| Crystal | Theory | Remark | Insulator density [g/cc] | Electronic dielectric constant of the gate insulator |
|---|---|---|---|---|
| amorphous Al2Hf2O7 on Ge | r2SCAN | a learned potential made the glass; this method failed its lab check | 6.537 | 3.517 |
| amorphous Ga2O3 on SiGe3 | r2SCAN | a learned potential made the glass; this method failed its lab check | 4.987 | 3.396 |
| 4H-SiC channel with a Hf0.4Si0.6O2 dielectric | r2SCAN | a learned potential made the glass | 4.301 | 2.578 |
| MoS2 monolayer channel with a SiN0.36O1.45 dielectric | r2SCAN | a learned potential made the glass; this method failed its lab check | 2.407 | 2.474 |
| 4H-SiC channel with a La0.9Be0.1O1.45 dielectric | r2SCAN | a learned potential made the glass | 6.034 | 4.191 |
| 4H-SiC channel with a Hf0.5Zr0.5O1.71N0.19 dielectric | r2SCAN | a learned potential made the glass | 7.264 | 4.635 |
| GaN channel with a Si0.8Hf0.2O1.71N0.19 dielectric | r2SCAN | a learned potential made the glass | 3.435 | 2.557 |
| WS2 monolayer channel with a Zr0.1Si0.9O2 dielectric | r2SCAN | a learned potential made the glass; this method failed its lab check | 2.468 | 2.275 |
| amorphous CaZrO3 on GaN | r2SCAN | a learned potential made the glass | 4.048 | 3.629 |